## ScCo4Ag in F-43m
r²SCAN results
energy above hull: 72 meV/atom
cohesive energy: 4.37 eV/atom
states at Fermi level: 0.74 per eV per atom
unenhanced Sommerfeld coefficient: 10.44 mJ/(mol K²)
density: 8.04 g/cm³

## ZrAgInGa in Pmmm
r²SCAN results
energy above hull: 61 meV/atom
cohesive energy: 3.80 eV/atom
states at Fermi level: 0.31 per eV per atom
unenhanced Sommerfeld coefficient: 2.96 mJ/(mol K²)
density: 8.31 g/cm³